Calculated properties

formula	symmetry	system	functional	remark	result
V3RhC	C2/m	-	DFT (r2SCAN)	-	DOS(E_F) 0.83 per eV per atom
Au2CuTa4	Cmmm, orthorhombic	fixed Ta4CuNi2 cell	EAM (force field)	-	lowest optical phonon frequency at Γ (imaginary shown as negative) 56.24 cm⁻¹
ZrInFeS3	Cmcm, orthorhombic	-	DFT (r2SCAN)	-	Fe 3d electron count per atom (filled states) 6.5; DOS-weighted average of E − E_F over occupied Fe 3d states -3.13 eV; In 5s electron count per atom (filled states) 1.8; DOS-weighted average of E − E_F over occupied In 5s states -3.87 eV; In 5p electron count per atom (filled states) 0.9; Zr 4d electron count per atom (filled states) 2.9
ZnRhLa	Pnma, orthorhombic	-	DFT (r2SCAN)	-	Zn 3d electron count per atom (filled states) 10; DOS-weighted average of E − E_F over occupied Zn 3d states -7.23 eV
EuB3O6	C2/c, monoclinic	-	DFT (r2SCAN)	-	depth of the other spin channel's band edge below the valence band maximum 0.34 eV; width of the fully spin-polarized energy window above the CBM 3.90 eV
MgGe(SO4)3	R3c	-	DFT (r2SCAN)	-	energy separation ΔE to the next valence band 0.00 eV
Pt2Pd5	C2/m, monoclinic	-	DFT (r2SCAN)	-	elastic tensor component C46 -2.2 GPa
MgCoP4O12	C2/c	at 300 K	r2SCAN+U	-	isochoric heat capacity per unit volume 2.20 MJ/(m³ K)
ZnIr2Zr	Fm-3m, cubic	(110) surface plane, 8.9 Å slab	DFT (r2SCAN)	-	electronic DOS in a window of about ±0.2 eV centered on the Fermi energy 0.429 states/eV per atom
Ag3N5O6	Cmc2_1, orthorhombic	-	DFT (r2SCAN)	-	largest longitudinal piezoelectric stress constant 0.48 C/m2; maximum piezoelectric coupling k² for the thickness mode 5.2 %; largest effective transverse piezoelectric coefficient of a clamped film 0.87 C/m2
FeTeCl7	P1	-	hybrid DFT (HSE06)	-	maximum absolute site-projected moment within Fe spheres 3.90 μ_B; maximum absolute site-projected moment within Cl spheres 0.19 μ_B
glassy Sn33.33O66.67	-	Si-on-Sn substitution, site-to-site average	DFT (r2SCAN)	the same calculation in HSE06 failed its lab check; a learned potential made the glass	(+1/0) charge transition level above the VBM 0.12 eV
IrCsS2	P6_3/mmc, hexagonal	-	BEEF-vdW	-	single-crystal elastic constant C13 34.32 GPa; single-crystal elastic constant C33 91.38 GPa; single-crystal elastic constant C44 31.54 GPa; Poisson's ratio (Hill) 0.254; longitudinal wave velocity of the polycrystalline aggregate 4.090 km/s; speed of sound (shear waves, polycrystal) 2.349 km/s
La2Ni4SnGe3	P-4m2	-	DFT (r2SCAN)	-	imaginary part of the dielectric constant due to interband transitions at 0.5 eV 59; imaginary part of the dielectric constant due to interband transitions at 0.75 eV 37; imaginary part of the dielectric constant due to interband transitions at 1 eV 26; imaginary part of the dielectric constant due to interband transitions at 1.25 eV 18; imaginary part of the dielectric constant due to interband transitions at 1.5 eV 15; imaginary part of the dielectric constant due to interband transitions at 2 eV 14
PuTlGe2Br8	P-1, triclinic	-	r2SCAN+rVV10	-	Pu atomic magnetic moment μ(Pu) 4.80 μ_B
ordered Rb1.5K0.5CuAs	Pm, monoclinic	-	DFT (r2SCAN)	-	formation energy -0.43 eV/atom
K2CeCl6	C2/m	-	r2SCAN+rVV10	-	ΔE_hull 13 meV/atom; cohesion energy 3.89 eV/atom; crystal density 2.69 g/cm3
NiWTa2	P4/mmm, tetragonal	-	DFT-LDA	-	electronic DOS in a window of about ±0.2 eV centered on the Fermi energy 0.959 states/eV per atom; average electron speed at the Fermi level 3.214 10⁵ m/s
ScHf3N4	Pm-3m	-	DFT (r2SCAN)	-	net transport spin polarization along the majority-spin direction 0.00 %; minimum plasma energy ħω_p over all directions 8.02 eV; ω_p (maximum over directions) 8.02 eV; product of bulk resistivity and electron mean free path 8.3 10⁻¹⁶ Ω m²; resistivity times electron mean free path along the axis where the product is smallest 8.3 10⁻¹⁶ Ω m²; (ρλ)_max (worst axis) 8.3 10⁻¹⁶ Ω m²
GaTi7C8	Fm-3m, cubic	-	DFT (r2SCAN)	-	formation energy -0.63 eV/atom
NiCoZr	Cmcm, orthorhombic	-	HISS	-	V/N 13.7 Å³ per atom
TiHf2NbC2	Pm	-	DFT (r2SCAN)	-	V/N 15.0 Å³ per atom
Ti2Sc2Ba5O11F2	I4/mmm, tetragonal	-	DFT (r2SCAN)	-	V/N 14.4 Å³ per atom
ScNa4SbO6	C2, monoclinic	-	DFT (r2SCAN)	without LO-TO splitting	ω_max(Γ) 601 cm⁻¹